Simulation summary

compound; symmetry; theory; result
triclinic Cr2Ti3Nb(PO4)6; P1, triclinic; r²SCAN+U; "P–O nearest-neighbor distance 1.50 Å; Nb–O nearest-neighbor distance 1.92 Å; Ti–O nearest-neighbor distance 1.96 Å; Cr–O nearest-neighbor distance 2.10 Å"
CdIn2F4; I4/mmm; r²SCAN+rVV10; "Cd–F nearest-neighbor distance 2.34 Å; In–F nearest-neighbor distance 2.39 Å"
NbWMn4; F-43m; DFT (r2SCAN); "dNN(Mn–Mn) 2.46 Å; Nb–Mn nearest-neighbor distance 2.89 Å; W–Mn nearest-neighbor distance 2.89 Å"
hexagonal LuAuAl; P-62m, hexagonal; DFT (r2SCAN); "Au–Al nearest-neighbor distance 2.66 Å; Lu–Au nearest-neighbor distance 2.95 Å"
rhombohedral MgPt2In4; R-3m, rhombohedral; DFT (r2SCAN); "Mg–Pt nearest-neighbor distance 2.67 Å; Pt–In nearest-neighbor distance 2.74 Å"
rhombohedral Zr5C4O; R-3m, rhombohedral; DFT (r2SCAN); "Zr–C nearest-neighbor distance 2.25 Å; Zr–O nearest-neighbor distance 2.40 Å"
rhombohedral PtP2S6; R3, rhombohedral; r²SCAN+rVV10; "P–S nearest-neighbor distance 2.03 Å; Pt–S nearest-neighbor distance 2.42 Å"
triclinic NaAg2ICl6; P1, triclinic; r²SCAN+rVV10; "Ag–Cl nearest-neighbor distance 2.52 Å; I–Cl nearest-neighbor distance 2.52 Å; Na–Cl nearest-neighbor distance 2.64 Å"
AgBiS2; R-3m; r²SCAN+rVV10; "Ag–S nearest-neighbor distance 2.33 Å; Bi–S nearest-neighbor distance 2.81 Å"
RbPaNpO6; Imma; DFT (r2SCAN); "Np–O nearest-neighbor distance 2.04 Å; Pa–O nearest-neighbor distance 2.14 Å; Rb–O nearest-neighbor distance 3.34 Å"
tetragonal MgTiAl2; P4/mmm, tetragonal; DFT (r2SCAN); "Mg–Al nearest-neighbor distance 2.86 Å; Ti–Al nearest-neighbor distance 2.86 Å"
Rb2SnSbH; P21/m; r²SCAN+rVV10; "Sn–H nearest-neighbor distance 1.84 Å; Rb–H nearest-neighbor distance 2.79 Å; Sn–Sb nearest-neighbor distance 2.91 Å"
tetragonal BaMgAu2Ga; I-4m2, tetragonal; DFT (r2SCAN); "Au–Ga nearest-neighbor distance 2.70 Å; Mg–Au nearest-neighbor distance 2.70 Å; Ba–Au nearest-neighbor distance 3.49 Å"
Zr2(PO4)2(SeO4); Cc; DFT (r2SCAN); "P–O nearest-neighbor distance 1.52 Å; Se–O nearest-neighbor distance 1.62 Å; Zr–O nearest-neighbor distance 1.98 Å"
monoclinic Cs3NpO2Cl4; C2/c, monoclinic; r²SCAN+rVV10; "Np–O nearest-neighbor distance 1.82 Å; Np–Cl nearest-neighbor distance 2.76 Å; Cs–O nearest-neighbor distance 3.03 Å"
orthorhombic TaNb2C2; Immm, orthorhombic; DFT (r2SCAN); "Nb–C nearest-neighbor distance 2.14 Å; Ta–C nearest-neighbor distance 2.20 Å"
monoclinic Pr5Ru2O12; C2/m, monoclinic; DFT (r2SCAN); "Ru–O nearest-neighbor distance 1.94 Å; Pr–O nearest-neighbor distance 2.40 Å"
cubic Sc4PtGa12; Im-3m, cubic; DFT (r2SCAN); "Pt–Ga nearest-neighbor distance 2.48 Å; dNN(Ga–Ga) 2.68 Å; Sc–Ga nearest-neighbor distance 2.95 Å"
monoclinic Rb2Zn3O4; C2/c, monoclinic; DFT (r2SCAN); "Zn–O nearest-neighbor distance 1.95 Å; Rb–O nearest-neighbor distance 2.78 Å"
CuTi(PO4)2; P21/m; DFT (r2SCAN); "P–O nearest-neighbor distance 1.50 Å; Cu–O nearest-neighbor distance 1.86 Å; Ti–O nearest-neighbor distance 1.90 Å"
orthorhombic NaSc(BH4)4; Cmcm, orthorhombic; DFT (r2SCAN); "B–H nearest-neighbor distance 1.20 Å; Sc–H nearest-neighbor distance 2.15 Å; Na–H nearest-neighbor distance 2.27 Å"
tetragonal Hf2Hg; I4/mmm, tetragonal; DFT (r2SCAN); Hf–Hg nearest-neighbor distance 3.04 Å
monoclinic YRh8P2; C2/m, monoclinic; DFT (r2SCAN); "Rh–P nearest-neighbor distance 2.21 Å; Y–P nearest-neighbor distance 3.01 Å"
orthorhombic YPdZn4; Cmcm, orthorhombic; DFT (r2SCAN); "dNN(Zn–Zn) 2.51 Å; Pd–Zn nearest-neighbor distance 2.54 Å; Y–Zn nearest-neighbor distance 2.96 Å"
triclinic Ce6Si4S17; P-1, triclinic; DFT (r2SCAN); "Si–S nearest-neighbor distance 2.09 Å; Ce–S nearest-neighbor distance 2.79 Å"
monoclinic C9H8ClCoN3O3; Cc, monoclinic; r²SCAN+rVV10; "dNN(C–C) 1.38 Å; Co–O nearest-neighbor distance 2.03 Å; H–Cl nearest-neighbor distance 2.25 Å"
tetragonal UAsS; P4/nmm, tetragonal; DFT (r2SCAN); "dNN(As–As) 2.76 Å; U–S nearest-neighbor distance 2.86 Å"
rhombohedral CoSiF6; R-3, rhombohedral; r²SCAN+U; "Si–F nearest-neighbor distance 1.69 Å; Co–F nearest-neighbor distance 2.04 Å"
orthorhombic Ag2AlGeTe4; Pmn2_1, orthorhombic; r²SCAN+rVV10; "Al–Te nearest-neighbor distance 2.60 Å; Ge–Te nearest-neighbor distance 2.69 Å; Ag–Te nearest-neighbor distance 2.74 Å"
Ba2Mg6PdZn; Fm-3m; DFT (r2SCAN); "Mg–Pd nearest-neighbor distance 2.55 Å; Mg–Zn nearest-neighbor distance 2.66 Å; Ba–Mg nearest-neighbor distance 3.68 Å"
tetragonal CrFeAl4; P4/mmm, tetragonal; DFT (r2SCAN); "Fe–Al nearest-neighbor distance 2.50 Å; Cr–Al nearest-neighbor distance 2.58 Å"
monoclinic Tl2TbBiS4; P2/m, monoclinic; r²SCAN+rVV10; "Tb–S nearest-neighbor distance 2.76 Å; Bi–S nearest-neighbor distance 2.82 Å; Tl–S nearest-neighbor distance 3.17 Å"